DFT results

r2SCAN predicts that AlBaGe2Mg (space group I-4m2, #119) has a ρλ product along the least favorable axis of 33.2 ×10⁻¹⁶ Ω m².
r2SCAN gives Ta5NbRh2 (space group P-4m2) a σ_abs/V for a small spherical nanoparticle in water at λ = 400–700 nm of 9.2 μm²/μm³ and a σ_abs/V for a small spherical nanoparticle in water at λ = 700–1350 nm of 2.9 μm²/μm³.
r2SCAN gives Y2Pt (space group C2/m) an unscreened plasma frequency of 2.50 eV, an rms Fermi velocity ⟨v_F²⟩^(1/2) of 3.12 ×10⁵ m/s, a ρ0 × λ of 26.3 ×10⁻¹⁶ Ω m², a lowest plasma frequency ωp of 1.61 eV, a plasma frequency along the direction where it is highest of 3.16 eV and a ρλ along the most favorable axis of 16.4 ×10⁻¹⁶ Ω m².
HSE06 gives AuC2Y3 (space group P6_3/mmc, #194) a computed direct gap Eg^dir of 0.07 eV and a computed band gap in the presence of spin-orbit coupling of 0.00 eV.
r2SCAN gives MgNi2P2 (space group I4/mmm, #139) an average Bader charge of Mg of 1.68 e, an average Bader charge of Ni of -0.08 e and an average Bader charge of P of -0.76 e.
r2SCAN gives Sn-119 Mossbauer data on Ca2Ni2Sn (space group Immm, #71) a Sn Mössbauer shift δ (w.r.t. CaSnO3 or SnO2) of 1.71 mm/s, a tin quadrupole splitting Δ of 0.50 mm/s, a principal component of the electric field gradient at the tin site of -5.70 ×10²¹ V/m² and an asymmetry parameter η of the Sn EFG tensor of 0.62.
r2SCAN+rVV10 gives KPd2Sb2 (space group C2/m, #12) an enthalpy of formation of -0.51 eV/atom.
r2SCAN predicts that a BiFePd6(001) slab (space group P4/mmm, #123) has a surface energy per unit area of 1.17 J/m2.